trirutile-type nickel tantalate by r2SCAN => unit cell volume (18 atoms) 203.0 Å³
RbIr2Si2 (I4/mmm) by r2SCAN => unit cell volume 218.0 Å³, number of atoms in the cell 10
Au7Ag2 (P-31m) by BEEF-vdW => unit cell volume (Z = 1) 167.0 Å³
praseodymium pentaphosphide (P21/m) by r2SCAN => unit cell volume 263.0 Å³, number of formula units Z 2, volume per atom 21.92 Å³
LiAgUCl6 (P-31c) by r2SCAN+U => unit cell volume 457.2 Å³, number of atoms in the cell 18
RbO (Immm) by r2SCAN => unit cell volume (8 atoms) 177.5 Å³, volume per atom 22.19 Å³
platinum monosilicide (P63/mmc) by PBE => unit cell volume (4 atoms) 64.50 Å³
CaNi4As2 (R-3m) by r2SCAN => unit cell volume (hexagonal axes) 307.4 Å³, number of formula units Z 3, volume per atom 14.64 Å³
VNi5 (C2/m) by r2SCAN => unit cell volume 128.3 Å³, number of formula units Z 2
Pt2RhCu5 (I4/mmm) by r2SCAN+SOC => unit cell volume (Z = 2) 205.3 Å³
ytterbium (Fm-3m) by r2SCAN+D3(BJ) => unit cell volume (4 atoms) 150.7 Å³, volume per atom 37.68 Å³
Sr2VO4 (I4/mmm) by r2SCANh => unit cell volume 367.4 Å³, number of atoms in the cell 28
WRu3 (R-3m) by r2SCAN => unit cell volume (hexagonal axes, 12 atoms) 173.1 Å³, volume per atom 14.42 Å³
ordered Sc0.625Al0.375N (R-3m) by HSE06 => unit cell volume (hexagonal axes, 48 atoms) 486.7 Å³
SrRhCoP2 (I-4m2) by LDA => unit cell volume 165.5 Å³, number of atoms in the cell 10
LiIrTe4 (P21/c) by r2SCAN => unit cell volume (12 atoms) 297.5 Å³